Calculated properties

We ran Boltzmann equation in r2SCAN on Ag2Be6GaAlO10 (P-3m1) (temperature: 300) and found that its direction-averaged lattice contribution to the thermal conductivity at 300 K from Boltzmann transport theory at the r2SCAN level is 48.01 W/(m·K), its lowest directional κ_L at 300 K (r2SCAN) is 10.81 W/(m·K), its r2SCAN anisotropy ratio (max/min) of the lattice thermal conductivity κ_L at 300 K is 6.2, its mode-averaged phonon linewidth normalized by frequency at 300 K with the r2SCAN meta-GGA is 0.6 % and its relative coherence contribution to the lattice thermal conductivity at 300 K (BTE, r2SCAN) is 1.00 %.
We ran r2SCAN+rVV10 on CsRb2ThI8 (cesium rubidium thorium iodide) (P2/m) and found that its DOS(E_F) is 0.045 per eV per atom.
We ran r2SCAN meta-GGA on intermetallic Mn5Pd6Zn (Immm) and found that its DOS(E_F) is 0.13 per eV per atom.
When GaSbO4 (tetragonal, P42/mnm) is measured, the density is 6.57 g/cm³. We ran r2SCAN meta-GGA on GaSbO4 (F-43m) and found that its ρ_calc is 2.855 g/cm^3, its mean NN distance is 1.808 Å, its a-axis lattice constant is 8.408 Å and its mean distance between the antimony site and the 4 closest atoms is 1.840 Å.
We ran DFT-LDA on PdGaAl (F-43m) and found that its lowest zone-center optical phonon frequency (negative if imaginary) is 184.2 cm^-1.
When LiCa3PtO6 (lithium calcium platinum oxide) (R-3c) is calculated with r2SCAN meta-GGA, the Ca 3d PDOS at E_F (states/eV/Ca atom) is 0.040, the Pt 5d PDOS at E_F (states/eV/Pt atom) is 1.44 and the O 2p PDOS at E_F (states/eV/O atom) is 0.41.
We ran r2SCAN meta-GGA on InAlS3 (indium aluminum sulfide) (P6_1) and found that its bulk elastic modulus is 32 GPa.
We ran r2SCAN + SOC on C13H23N3O3 (P1) and found that its magnitude of the valence-band spin splitting is 2 meV and its spin-splitting energy ΔE (CB) is 0.00 meV.
We ran PBEsol+DMFT on Ti2CSi MAX phase and found that its max. long-lived d moment (PM state) is 0.098 Bohr magnetons, its largest instantaneous d-electron local moment is 1.562 Bohr magnetons and its quasi-particle mass in units of the bare band mass is 1.098.
We ran r2SCAN + SOC on electrons as charge carriers in C6H4CdN4S2 (P2_1/m) (remark: The electrons are so heavy that they may hop rather than move in bands, which the calculation assumes) and found that its thermoelectric power at 300 K and a carrier density of 1e+18 cm⁻³ is -714 μV K⁻¹, its thermoelectric power at 300 K and a carrier density of 1e+19 cm⁻³ is -516 μV K⁻¹, its thermoelectric power at 300 K and a carrier density of 1e+20 cm⁻³ is -318 μV K⁻¹ and its thermoelectric power at 300 K and a carrier density of 1e+21 cm⁻³ is -124 μV K⁻¹.
We ran r2SCAN+rVV10 on amorphous Hf55Zr45 oxide (remark: a learned potential made the glass) and found that its site-averaged Hf Born charge is 5.05 e, its site-averaged O Born charge is -2.54 e and its site-averaged Zr Born charge is 5.15 e.
When mobile holes (h⁺) in SrCaGa4O8 (strontium calcium gallium oxide) (Imm2) is calculated with r2SCAN + SOC, the thermoelectric power at 300 K and a carrier density of 1e+18 cm⁻³ is 711 μV K⁻¹, the thermoelectric power at 300 K and a carrier density of 1e+19 cm⁻³ is 512 μV K⁻¹, the thermoelectric power at 300 K and a carrier density of 1e+20 cm⁻³ is 316 μV K⁻¹ and the thermoelectric power at 300 K and a carrier density of 1e+21 cm⁻³ is 132 μV K⁻¹.